First-principles data

r2SCAN+U predicts that Co3NiCa4Si8O24 (P1, #1) has a B0 of 120 GPa.
DFT (r2SCAN) predicts that PtRuP (F-43m, #216) has a Pt–P nearest-neighbor distance of 2.41 Å and a Ru–P nearest-neighbor distance of 2.41 Å.
r2SCAN+U ΔSCF, scaled to measurement gives YLu3O6 (R-3, #148) (site: Y2) a predicted lowest Ce³⁺ 4f → 5d excitation energy of 2.54 eV.
PET-MAD-S 1.6 (machine-learned potential) predicts that MgAg5 (R32, #155) has a min. optical phonon freq. at Γ (imag. as negative) of 68.72 1/cm.
r2SCAN+U gives VCaSi4O11 (Pna21, #33) an E_hull of 59 meV per atom and a ρ of 2.42 g cm⁻³.
r2SCAN+U+rVV10 gives tungsten pentachloride (C2/m, #12) a b-axis hole effective mass of 12 m₀ and an effective mass of holes normal to the (100) plane of 24 m₀.
DFT (r2SCAN) gives ordered PbZr0.5Ti0.5O3 (P4mm, #99) a shear modulus of 47.0 GPa, a Young's modulus of 123 GPa, a Poisson coefficient of 0.31, a ρ of 7.82 g cm⁻³, a modulus of hydrostatic compression of 95.7 GPa and a universal anisotropy index (5G_V/GR + KV/KR − 6) of 1.7. In experiments on PbZr0.5Ti0.5O3 (alloy), the shear modulus is 30 GPa (ceramic, sample possibly porous) and the bulk modulus is 76 GPa (ceramic, sample possibly porous).
DFT (r2SCAN) predicts that Mg5TiAu6 (Immm) has a B0 of 97 GPa.
DFT (r2SCAN) gives IrNiMg4 (P4/mmm, #123) a spectral extent of optical hyperbolicity of 0.00 eV and a mean ε2 over 800–2500 nm (interband only, no Drude term) of 22.
DFT (LDA) gives Al3SbAs2 (P-3m1, #164) (P-3m1 configuration, 33% heteroatomic pairs) an electronic density of states near the Fermi level (within about 0.4 eV) of 0.323 states/eV per atom.
derived from diffusion Monte Carlo on cohesion (with LDA's fixed nodes) and from the RPA on formation and cohesion (on r2SCAN's orbitals) gives Ba2PCl (R-3m, #166) a RPA underestimation of the cohesive energy of 0.09 eV per atom.
DFT-PBEsol predicts that Ru3Ba2O8 (C2/m, #12) (under biaxial strain of -3.6% in the (001) plane) has a volume of 14.1 Å^3/atom.
DFT-PBEsol gives ordered Ta0.5Nb0.5Re2Mo (P-4m2, #115) an electronic density of states near the Fermi level (within about 0.2 eV) of 0.808 states/eV per atom.
r2SCAN+rVV10 with HSE06 band edges gives Zr incorporated on the La sublattice in La4N2Se3 (C2/c, #15) (Wyckoff site 8f, x = 0.16, y = 0.42, z = 0.57) (remark: further charges may be stable) a number of unpaired electrons per defect of charge +1 of 0.00 and a number of unpaired electrons per defect of charge 0 of 1.
r2SCAN+rVV10 predicts that a-Si21.8Al8.5P3.8O65.9 (remark: a learned potential made the glass; this method failed its lab check; its conductivities tend to be low) has an Allen-Feldman thermal conductivity at 100 K of 0.454 W m⁻¹ K⁻¹, an Allen-Feldman thermal conductivity at 150 K of 0.630 W m⁻¹ K⁻¹, an Allen-Feldman thermal conductivity at 200 K of 0.752 W m⁻¹ K⁻¹, an Allen-Feldman thermal conductivity at 250 K of 0.841 W m⁻¹ K⁻¹, an Allen-Feldman thermal conductivity at 400 K of 1.00 W m⁻¹ K⁻¹ and an Allen-Feldman thermal conductivity at 500 K of 1.06 W m⁻¹ K⁻¹.
r2SCAN and HSE06 gives europium calcium oxyborate (Cm, #8) a wavenumber ν̃ of the most intense IR line of 1250 1/cm, an intensity of the strongest infrared line of 3138 km/mol, a total integrated IR intensity of 13652 km/mol and a maximum polar-mode LO frequency ωLO of 1359 1/cm.
DFT (r2SCAN) predicts that a (10-10)-oriented surface of D019 GaFe3 has an electron work function of 4.62 eV.
DFT (r2SCAN) gives RuAc2O6H (P21/c, #14) a calculated minimum direct energy gap of 1.37 eV and a calculated SOC-corrected band gap of 1.28 eV.
DFT (r2SCAN) predicts that Au8Pd4Ba (I4/mmm, #139) has an average QTAIM atomic volume of Ba of 22.6 Å³, an average QTAIM atomic volume of Pd of 15.9 Å³ and an average QTAIM atomic volume of Au of 19.6 Å³.
r2SCAN+U+rVV10 predicts that iron tetrafluoride (P21/c, #14) has a calculated electronic band gap of a single layer of 1.76 eV and a calculated minimum direct band gap of the monolayer of 1.89 eV.
DFT (r2SCAN) predicts that GaAlBi2 (R3m) has a ρ of 6.649 g cm⁻³, an average nearest-neighbor distance of 2.751 Å, a lattice parameter along the a axis of 4.497 Å, a c lattice constant of 22.02 Å and an avg. NN distance at the Bi site (4 neighbors) of 2.753 Å.
hybrid DFT (HSE06) predicts that alpha-rhodium(III) oxide (geometry optimized with r2SCAN) has a calculated minimum direct energy gap of 2.71 eV. Experiment gives Rh2O3 (III, Pbca) a band gap of 1.2 eV.
DFT (r2SCAN) gives Ru2MnV3 (P4/mmm, #123) (remark: metallic, and in good metals electrons carry most of the heat) a K/G of 1.70, a longitudinal sound velocity of 5.97 km/s, a shear wave velocity of 3.43 km/s, an average elastic wave velocity vm of 3.81 km/s, a θD of 478 K and a minimal lattice thermal conductivity (k_min) of 1.3 W m⁻¹ K⁻¹.
hybrid DFT (HSE06) gives MnBeCsSe3 (Cmcm, #63) a calculated Eg (one spin channel) of 2.91 eV.